formula & functional & energy change of the most favourable swap with the second atomic layer [eV] & ΔE for CO adsorption [eV] & M–CO stretching frequency of atop CO [1/cm] & C–O stretching wavenumber of CO adsorbed at a top site [1/cm] \\
\hline
Pd$_3$Zn/Ru(0001) system at a strain of +1% and a temperature of 285 °C & PBE & 1.54 & -1.45 & 422 & 2052 \\